DFT results

| Compound | Symmetry | Theory | Shear modulus [GPa] | Elastic modulus [GPa] | ν | Volumetric mass density [g cm⁻³] | Modulus of hydrostatic compression [GPa] | A^U |
|---|---|---|---|---|---|---|---|---|
| BaDyCuTe₃ | Cmcm | r2SCAN+rVV10 | 21.8 | 55.8 | 0.28 | 6.72 | 42.3 | 1.6 |